Calculated properties

Compound & Space group & Method & C$_V$ at 50 K [J/(mol K)] & C$_V$ at 100 K [J/(mol K)] & C$_V$ at 200 K [J/(mol K)] & C$_V$ at 298 K [J/(mol K)] & C$_V$ at 600 K [J/(mol K)] & C$_V$ at 1000 K [J/(mol K)] \\
\hline
RbGaPH & P3m1 & DFT (r2SCAN) & 29.2 & 48.8 & 66.8 & 76.0 & 88.8 & 94.8 \\